Computed values

At the DFT-PBEsol level, ZrW2TaC4 (C2/m) shows a volume per atom of 10.9 A^3/atom. At the r2SCAN+rVV10 with HSE06 band edges level, an Al-on-Sn substitution in Ag2SSe2Sn (Cmc2_1, No. 36) (in the growth limit that most favours this defect) shows a defect formation enthalpy with the Fermi energy at midgap of 0.60 eV. At the DFT-HSE06 level, a sheet of PbZnSe2 (remark: doubtful: it includes the strain energy of another functional's geometry) shows a ΔEf of -0.50 eV atom⁻¹. According to DFT-r2SCAN, BrPZn2 (I-42d, No. 122) (-0.5% [001] uniaxial strain) has a static dielectric constant ε0 of 12.8. According to r2SCAN shifted to the HSE06 gap, NaTaS3 (C2/c) has a zero-frequency electronic refractive index of 2.72, a clamped-ion dielectric permittivity ε(∞) of 7.37, a 589 nm refractive index of 3.34, a Δn(λ → ∞) of 0.356, a refractive-index anisotropy at 589 nm of 0.897 and an optical absorption edge at 1 μm⁻¹ (direct transitions only) of 2.25 eV. At the DFT-r2SCAN level, O8RhRuSr2 (P1, No. 1) shows an elastic stiffness C11 of 70.4 GPa, an elastic stiffness C12 of 43.5 GPa, an elastic stiffness C13 of 46.1 GPa, an elastic stiffness C22 of 123 GPa, an elastic stiffness C23 of 51.3 GPa and an elastic stiffness C33 of 122 GPa. According to r2SCAN+rVV10, Nb2Se9 (P-1, No. 2) (at 300 kelvin) has a lattice thermal conductivity (kL) of 1.3 W/m-K, a lattice thermal conductivity without isotope scattering of 1.3 W/m-K, a lattice thermal conductivity including grain-boundary scattering (100 nm grains) of 1.0 W/m-K, a lattice contribution to the thermal diffusivity of 0.88 mm²/s, a constant-volume volumetric heat capacity ρc_v of 1.50 MJ/(m³ K) and an anharmonic linewidth/frequency (heat-capacity-weighted, %) of 3.2. At the r2SCAN+rVV10 level, F3MoO2Tl (Imma, No. 74) shows an electron m* (∥ a) of 2.8 m_e, an electron effective mass along the c axis of 3.0 m_e and an electron mass parallel to the b-axis of 4.1 m_e. At the DFT-r2SCAN level, Li2O (P4_2/mnm, No. 136) shows a B/G ratio of 2.34, a longitudinal wave speed cL of 7.95 km s⁻¹, a transverse sound velocity of 4.15 km s⁻¹, an average elastic wave velocity vm of 4.64 km s⁻¹, a Debye temperature of 657 K and a minimum lattice thermal conductivity of 2.0 W/m-K. At the SevenNet-0 (machine-learned potential) level, Ag2Se2Sr (P-3m1, No. 164) shows a wavenumber of the lowest-lying optical phonon at the Brillouin zone centre (negative if imaginary) of 48.57 cm^-1. According to r2SCAN+U, CoO24P6Sb3 (P1, No. 1) has an effective density of states in the valence band at 300 K of 5.1e+20 cm⁻³, an energy offset ΔE to the next same-spin valence band of 0.05 eV and a separation of the valence-band edges of the two spin channels of 0.10 eV. According to DFT-PBEsol, FeSe (P6_3/mmc, No. 194) has a DOS near EF (about ±0.2 eV) of 1.046 states/eV per atom, a ⟨vF⟩ of 2.807 10⁵ m/s, a spin polarisation of the electronic states near the Fermi level of -29.56 % and a largest on-site spin moment of 1.678 μB. At the r2SCAN+rVV10 shifted to the HSE06 gap level, Bi3S6Sb (Cmc2_1, No. 36) shows an index of refraction for a-polarized light (589 nm) of 4.07, a refractive index nb at 589 nm of 4.39 and a real part of the refractive index for E ∥ c at 589 nm of 4.93. According to DFT-r2SCAN, C2Li2 (Immm, No. 71) (at 300 kelvin) has an upper cut-off frequency enclosing 90% of the integrated spectral thermal conductivity κ(ω) for 100 nm grains of 315 cm^-1. At the DFT-r2SCAN level, InO3Si (P-31m, No. 162) shows a volume per atom of 13.3 A^3/atom. At the r2SCAN+U level, 6H-CsNiF3 (P63/mmc) shows an energy above the convex hull of 15 meV per atom and a crystal density of 5.38 g cm⁻³. At the r2SCAN+rVV10 level, C2CuF6O6S2 (P-1, No. 2) shows a modulus of rigidity of 12.3 GPa, a Young's modulus E of 30.9 GPa, a Poisson coefficient of 0.25, a crystal density of 2.89 g cm⁻³, a K of 20.4 GPa and a universal elastic anisotropy index of 1.6. According to DFT-r2SCAN, inverse perovskite InNSm3 (remark: without LO-TO splitting) has a top zone-centre optical mode of 375 cm^-1. According to DFT-r2SCAN, IrTa2Ti (Ama2, No. 40) has a ħω_p of 3.99 eV, an RMS Fermi velocity of 4.02 ×10⁵ m/s, a product of electrical resistivity ρ and carrier mean free path λ of 13.1 ×10⁻¹⁶ Ω m², a lowest free-carrier plasma energy of 3.75 eV, a maximum plasma frequency of 4.17 eV and a resistivity scaling figure of merit ρλ for the best axis of 12.1 ×10⁻¹⁶ Ω m². According to DFT-r2SCAN, AgCd2GaO4 (I-42m) has a silver 4d density of states at the Fermi energy per eV per silver atom of 0.038, a cadmium 4d density of states at the Fermi energy per eV per cadmium atom of 0.001, a gallium 4s density of states at the Fermi energy per eV per gallium atom of 0.00, a gallium 4p density of states at the Fermi energy per eV per gallium atom of 0.00 and an oxygen 2p density of states at the Fermi energy per eV per oxygen atom of 0.011. At the r2SCAN with HSE06 band edges level, Mn on Mg's site in forsterite (Mg2SiO4) (Pnma) (site 4c at 0.22 0.25 0.49) shows a number of unpaired electrons per defect of charge +2 of 3, a number of unpaired electrons per defect of charge +1 of 4 and a number of unpaired electrons per defect of charge 0 of 5. According to DFT-r2SCAN, Si3Sr3Y2 (P4/mbm, No. 127) (remark: the magnetic order is undecided) has a largest atomic magnetic moment of 0.10 μB, a μ0M of 0.05 T and a Fermi-level spin polarization magnitude of 19 %. At the DFT-r2SCAN level, CuAu9In2 (P4/mmm) shows an elastic stiffness C11 of 148 GPa, an elastic stiffness C12 of 130 GPa, an elastic stiffness C13 of 129 GPa, an elastic stiffness C33 of 145 GPa, an elastic stiffness C44 of 17.9 GPa and an elastic stiffness C66 of 16.4 GPa. At the DFT-r2SCAN level, CaGeMn (P-62m, No. 189) (remark: the magnetic order is undecided) shows a net magnetic moment μ of 0.00 μB/atom. According to r2SCAN + spin-orbit coupling, holes in CdF6Zr (Fm-3m, No. 225) has a S at carrier concentration 1e+18 cm⁻³ and T = 600 K of 808 μV/K, a S at carrier concentration 1e+19 cm⁻³ and T = 600 K of 610 μV/K, a S at carrier concentration 1e+20 cm⁻³ and T = 600 K of 411 μV/K and a S at carrier concentration 1e+21 cm⁻³ and T = 600 K of 212 μV/K. At the r2SCAN+rVV10 level, GdTeI (Pmmn) shows an electron effective mass m* (in-plane) of 1.5 m_e, an electron effective mass mn* (density of states) of 2.7 m_e, a Nc at 300 K of 1.1e+20 cm⁻³, an energy distance to the next-lowest conduction band with the same spin orientation of 0.00 eV, a hole mass of 0.66 m_e and an in-plane hole effective mass m*h,∥ of 0.44 m_e. According to DFT-r2SCAN, Nb6O13 (C2/m) has a volume per atom of 13.7 A^3/atom. At the DFT-r2SCAN level, ErMgPd (P-62m, No. 189) shows a volume per atom of 21.0 A^3/atom. At the DFT-r2SCAN level, N2OSr3Zn (P4/mmm, No. 123) shows a phonon free energy Fph(50 K) of 44 meV per atom, a phonon free energy Fph(100 K) of 41 meV per atom, a phonon free energy Fph(200 K) of 26 meV per atom, a phonon free energy Fph(298 K) of 2 meV per atom, a phonon free energy Fph(600 K) of -114 meV per atom and a phonon free energy Fph(1000 K) of -326 meV per atom. Experiment gives InN (P63mc) a refractive index of 2.93 (at 820 nm, carrier density above 1e20 cm-3). According to GW (G0W0 from HSE06), InN (P4_2/mnm, No. 136) has a reflectance at 589 nm of 19.80 %, a 589 nm refractive index of 2.482, an extinction coefficient κ (λ = 589 nm) of 0.506, a 193 nm refractive index of 1.975 and an extinction coefficient κ (λ = 193 nm) of 1.120. At the HSEsol level, AsCsNa2 (R-3m, No. 166) shows a calculated band-gap energy of 0.66 eV. According to GLLB-SC, CaBeSe2 (Cm) has a calculated band-gap energy of 3.82 eV.